Simulation summary

[HSE06] amorphous La2Hf2O7, Nb on Hf's site, mean over sites (remark: this method missed its lab check; a learned potential made the glass): E_t − E_V, vertical transition +1 → 0 = 5.00 eV, E_C − E_t, vertical transition +1 → 0 = 0.32 eV, E_t − E_V, vertical transition 0 → +1 = 2.71 eV, E_C − E_t, vertical transition 0 → +1 = 2.62 eV, E_t − E_V, vertical transition -1 → 0 = 3.24 eV, E_C − E_t, vertical transition -1 → 0 = 2.10 eV
[HSE06] amorphous Zr₃₃.₃₃O₆₆.₆₇, Bi dopant on a Zr site (Bi_Zr), mean across sites (remark: this method missed its lab check; a learned potential made the glass): E_t − E_V, vertical transition +1 → 0 = 3.20 eV, E_C − E_t, vertical transition +1 → 0 = 2.01 eV, E_t − E_V, vertical transition 0 → +1 = 0.75 eV, E_C − E_t, vertical transition 0 → +1 = 4.46 eV, E_t − E_V, vertical transition 0 → -1 = 2.61 eV, E_C − E_t, vertical transition 0 → -1 = 2.60 eV
[HSE06] amorphous Al₂₅Hf₁₂.₅O₆₂.₅, S dopant on an O site (S_O), mean across sites (remark: this method missed its lab check; a learned potential made the glass; only 2 of 6 sites gave a value): E_t − E_V, vertical transition +1 → +2 = -0.26 eV, E_C − E_t, vertical transition +1 → +2 = 6.02 eV, E_t − E_V, vertical transition -1 → 0 = 4.26 eV, E_C − E_t, vertical transition -1 → 0 = 1.43 eV
[HSE06] amorphous La₄₀O₆₀, Cu in an interstitial position (Cuᵢ), mean across sites (remark: this method missed its lab check; a learned potential made the glass): E_t − E_V, vertical transition 0 → -1 = 4.44 eV, E_C − E_t, vertical transition 0 → -1 = 0.27 eV, E_t − E_V, vertical transition -1 → 0 = 2.36 eV, E_C − E_t, vertical transition -1 → 0 = 2.38 eV
[HSE06] amorphous Ta2O5, Cl on O's site, mean over sites (remark: this method missed its lab check; a learned potential made the glass; only 1 of 6 sites gave a value): E_t − E_V, vertical transition -1 → 0 = 3.45 eV, E_C − E_t, vertical transition -1 → 0 = 1.60 eV
[HSE06] amorphous Hf₁₆.₆₇Si₁₆.₆₇O₆₆.₆₇, Li in an interstitial position (Liᵢ), mean across sites (remark: this method missed its lab check; a learned potential made the glass; only 1 of 6 sites gave a value): E_t − E_V, vertical transition 0 → +1 = 3.16 eV, E_C − E_t, vertical transition 0 → +1 = 2.69 eV
[HSE06] amorphous Ge₃₃.₃₃O₆₆.₆₇, Ir dopant on a Ge site (Ir_Ge), mean across sites (remark: this method missed its lab check; a learned potential made the glass): E_t − E_V, vertical transition +1 → 0 = 3.81 eV, E_C − E_t, vertical transition +1 → 0 = 1.41 eV, E_t − E_V, vertical transition 0 → +1 = 0.92 eV, E_C − E_t, vertical transition 0 → +1 = 4.31 eV, E_t − E_V, vertical transition 0 → -1 = 5.06 eV, E_C − E_t, vertical transition 0 → -1 = 0.17 eV
[HSE06] amorphous As₄₀Se₆₀, holes trapped by the film itself, mean across sites (remark: this method missed its lab check; a learned potential made the glass; often inside a band): E_t − E_V, vertical transition +1 → +2 = -0.13 eV, E_C − E_t, vertical transition +1 → +2 = 2.04 eV
[HSE06] amorphous Zr2Al2O7, C on O's site, mean over sites (remark: this method missed its lab check; a learned potential made the glass): E_t − E_V, vertical transition 0 → +1 = 1.72 eV, E_C − E_t, vertical transition 0 → +1 = 3.55 eV, E_t − E_V, vertical transition -1 → 0 = 1.58 eV, E_C − E_t, vertical transition -1 → 0 = 3.69 eV, E_t − E_V, vertical transition -1 → -2 = 4.67 eV, E_C − E_t, vertical transition -1 → -2 = 0.60 eV
[HSE06] amorphous La₂₀Al₂₀O₆₀, C dopant on an O site (C_O), mean across sites (remark: this method missed its lab check; a learned potential made the glass): E_t − E_V, vertical transition +2 → +1 = 4.16 eV, E_C − E_t, vertical transition +2 → +1 = 1.10 eV, E_t − E_V, vertical transition +1 → +2 = 1.57 eV, E_C − E_t, vertical transition +1 → +2 = 3.70 eV, E_t − E_V, vertical transition +1 → 0 = 4.75 eV, E_C − E_t, vertical transition +1 → 0 = 0.52 eV
[HSE06] amorphous Si3N4, Ir on Si's site, mean over sites (remark: this method missed its lab check in oxides; a learned potential made the glass): E_t − E_V, vertical transition +1 → 0 = 1.66 eV, E_C − E_t, vertical transition +1 → 0 = 2.55 eV, E_t − E_V, vertical transition 0 → -1 = 2.43 eV, E_C − E_t, vertical transition 0 → -1 = 1.78 eV, E_t − E_V, vertical transition -1 → 0 = 0.84 eV, E_C − E_t, vertical transition -1 → 0 = 3.37 eV
[HSE06] amorphous Al₂₈.₅₇Mg₁₄.₂₉O₅₇.₁₄, Ag in an interstitial position (Agᵢ), mean across sites (remark: this method missed its lab check; a learned potential made the glass; only 3 of 6 sites gave a value; often inside a band): E_t − E_V, vertical transition +1 → +2 = -0.76 eV, E_C − E_t, vertical transition +1 → +2 = 6.03 eV
[HSE06] amorphous Te₃₃.₃₃O₆₆.₆₇, Ni dopant on a Te site (Ni_Te), mean across sites (remark: this method missed its lab check; a learned potential made the glass): E_t − E_V, vertical transition +1 → 0 = 1.92 eV, E_C − E_t, vertical transition +1 → 0 = 2.00 eV, E_t − E_V, vertical transition -1 → -2 = 2.04 eV, E_C − E_t, vertical transition -1 → -2 = 1.88 eV
[HSE06] amorphous Si₃₆.₃₆N₁₈.₁₈O₄₅.₄₅, C dopant on an O site (C_O), mean across sites (remark: this method missed its lab check in oxides; a learned potential made the glass; HSE06 spreads holes too much in silica; often inside a band): E_t − E_V, vertical transition +1 → +2 = -0.64 eV, E_C − E_t, vertical transition +1 → +2 = 6.17 eV, E_t − E_V, vertical transition -1 → -2 = 5.66 eV, E_C − E_t, vertical transition -1 → -2 = -0.20 eV
[HSE06] amorphous Ti₃₃.₃₃O₆₆.₆₇, N in an interstitial position (Nᵢ), mean across sites (remark: this method missed its lab check; a learned potential made the glass): E_t − E_V, vertical transition +1 → 0 = 3.53 eV, E_C − E_t, vertical transition +1 → 0 = 0.70 eV, E_t − E_V, vertical transition 0 → +1 = 1.02 eV, E_C − E_t, vertical transition 0 → +1 = 3.22 eV, E_t − E_V, vertical transition 0 → -1 = 4.11 eV, E_C − E_t, vertical transition 0 → -1 = 0.12 eV
[HSE06] amorphous Al2O3, interstitial C, mean over sites (remark: this method missed its lab check; a learned potential made the glass; often inside a band): E_t − E_V, vertical transition 0 → -1 = 5.79 eV, E_C − E_t, vertical transition 0 → -1 = -0.32 eV, E_t − E_V, vertical transition -1 → -2 = 6.27 eV, E_C − E_t, vertical transition -1 → -2 = -0.78 eV